{"compound": "Y2Cu(SO4)2(TeO3)2", "space_group": "P-1, triclinic", "method": "r²SCAN", "nearest neighbours (S–O) [Å]": 1.46, "nearest neighbours (Te–O) [Å]": 1.89, "nearest neighbours (Cu–O) [Å]": 1.94, "nearest neighbours (Y–O) [Å]": 2.27}
{"compound": "KCePuS4", "space_group": "Imma", "method": "HSE06", "theoretical least direct gap [eV]": 0.84}
{"compound": "BaAuIn6", "space_group": "P4/mmm, tetragonal", "method": "r²SCAN", "resistivity times mean free path along worst axis [×10⁻¹⁶ Ω m²]": 34.3}
{"compound": "TaFeGa", "space_group": "Imma, orthorhombic", "method": "r²SCAN", "field gradient Vzz (Ga) [×10²¹ V/m²]": 6.09, "field gradient's asymmetry (Ga)": 0.47, "quadrupole coupling size (Ga) [MHz]": 25.2, "highest NQR line (Ga) [MHz]": 13.0}
{"compound": "β-ZrSi", "space_group": "Cmcm", "method": "r²SCAN", "interband ε2 (0.5 eV)": 52, "interband ε2 (0.75 eV)": 45, "interband ε2 (1 eV)": 38, "interband ε2 (1.25 eV)": 28, "interband ε2 (1.5 eV)": 23, "interband ε2 (2 eV)": 17}
{"compound": "V0.133Al0.867Sb", "space_group": "F-43m, cubic", "system": "random solid solution", "method": "r²SCAN+rVV10", "volume [Å³ per atom]": 29.3}
{"compound": "Y3SbSe2", "space_group": "P-3m1, trigonal", "method": "r²SCAN+rVV10", "interband ε2 (3 eV)": 5.7, "interband ε2 (5 eV)": 6.5}
{"compound": "tetragonal SrSnO3", "system": "chlorine dopant on an oxygen site (Cl_O), 4a (0, 0, 0.25)", "method": "r²SCAN with HSE06 band edges", "transition level above valence band (+1/0) [eV]": 3.46, "transition level below conduction band (+1/0) [eV]": 0.01}
{"compound": "TcMn3Po4", "space_group": "Pban, orthorhombic", "method": "r²SCAN+rVV10", "volume [Å³ per atom]": 29.6}
{"compound": "LaYGe", "space_group": "I4/mmm, tetragonal", "method": "r²SCAN", "plasma frequency [eV]": 2.25, "rms Fermi velocity [×10⁵ m/s]": 3.00, "resistivity times mean free path [×10⁻¹⁶ Ω m²]": 30.6, "lowest plasma frequency [eV]": 1.13, "highest plasma frequency [eV]": 2.63, "resistivity times mean free path along best axis [×10⁻¹⁶ Ω m²]": 22.4}
{"compound": "Y8Pt", "space_group": "P-62m, hexagonal", "method": "r²SCAN", "magnetisation [T]": 0.048, "spin polarisation at Fermi level [%]": -18}
{"compound": "Cr0.062Zn0.938O", "space_group": "P63mc, hexagonal", "system": "random solid solution", "method": "r²SCAN", "energy of formation [eV per atom]": -1.62}
{"compound": "Ca4SiGe3", "space_group": "Cm, monoclinic", "method": "SevenNet-l3i5 (machine-learned potential)", "energy of formation [eV per atom]": -0.63}
{"compound": "ZrSnPt3Se10", "space_group": "P3m1, trigonal", "system": "at a pressure of 6 GPa", "method": "rVV10", "remark": "without LO-TO splitting", "top optical phonon [cm⁻¹]": 254}
{"compound": "BaMg9Pt2", "space_group": "I41/amd, tetragonal", "method": "r²SCAN", "width of hyperbolic range [eV]": 0.00, "mean interband ε2 from 800 to 2500 nm": 51}
{"compound": "LiRuO3", "space_group": "P21/m, monoclinic", "method": "TPSS", "theoretical band gap [eV]": 0.00}